alpha-quartz SiO2 (P3221), Hf on Si's site next to interstitial F | HSE (remark: the host may rearrange around Hf_Si–F_i(0); Hf_Si–F_i can rearrange into a lower defect) | net spin moment (charge 0) 1 μB
GdErH2I4 (P-6m2) | HSE (remark: 4f levels left out) | calculated band gap 3.6 eV
YRu2B2 (I4/mmm) | r²SCAN | electrons per atom (filled shells, Y 4d) 1.7 | band centre from the Fermi level (filled shells, Y 4d) -2.77 eV | electrons per atom (filled shells, Ru 4d) 7.3 | band centre from the Fermi level (filled shells, Ru 4d) -2.95 eV | electrons per atom (filled shells, B 2p) 2.3 | band centre from the Fermi level (filled shells, B 2p) -3.60 eV
Fe4Pt5 (I4/mmm), (301) surface | r²SCAN | surface energy 1.8 J/m2
AgZn2AlSe4 (I-42m) | HSE | magnetic moment 0.0 μB/atom
Al5InP2As4 (P3m1) | r²SCAN | volume 23 Å³/atom
PdTiF6 (R-3) | r²SCAN | energy above hull 0.0 meV/atom | cohesive energy 4.58 eV/atom | density 4.12 g/cm³
Ti2Pt2Ag2InAl (P-4m2) | MACE-MPA-0 (machine-learned potential) (remark: without LO-TO splitting) | highest zone-center phonon 276 cm-1
PbHgI2 (R3m) | r²SCAN+rVV10 | electrons per atom (filled shells, Pb 6s) 2.0 | band centre from the valence band top (filled shells, Pb 6s) -7.49 eV | electrons per atom (filled shells, Pb 6p) 1.6 | electrons per atom (filled shells, Hg 5d) 10 | band centre from the valence band top (filled shells, Hg 5d) -4.53 eV | electrons per atom (filled shells, I 5p) 5.2
Sc2Co3Si (P63/mmc) | r²SCAN | mean Bader basin volume (Sc) 10.5 Å³ | mean Bader basin volume (Co) 14.9 Å³ | mean Bader basin volume (Si) 17.3 Å³
ScRh2Si (Cmcm) | r²SCAN | unscreened plasma energy of free electrons 3.88 eV | least unscreened plasma energy over polarisations 3.72 eV | lowest plasmon 19.17 eV | sunlight absorbed by an opaque piece 50 % | daylight through a 10 nm film 26 % | width of hyperbolic range 0.00 eV
NiIrS4 (P21/c) | r²SCAN | plasma frequency 0.44 eV | rms Fermi velocity 1.03 ×10⁵ m/s | resistivity times mean free path 286 ×10⁻¹⁶ Ω m² | lowest plasma frequency 0.36 eV | highest plasma frequency 0.48 eV | resistivity times mean free path along best axis 245 ×10⁻¹⁶ Ω m²
cubic BAs, complex formed by a H interstitial and an As-on-B antisite | HSE | net spin moment (charge +1) 0 μB | net spin moment (charge 0) 1 μB | net spin moment (charge -1) 0 μB
In2GaAs2Bi (Cm) | GGA-PBEsol | elastic Debye temperature 208.8 K
Sr2CuF7 (C2/c) | r²SCAN | energy above hull 77 meV/atom | cohesive energy 4.50 eV/atom | density 4.08 g/cm³
CdAl4O7 (C2/c) | r²SCAN | volume 12 Å³/atom